First-principles data

Task: estimate the r2SCAN+U result for Ca4NiO6 [R-3c] (at 300 K).
Answer: frequency below which heat is carried (50%) 96 cm-1 and frequency below which heat is carried (90%) 276 cm-1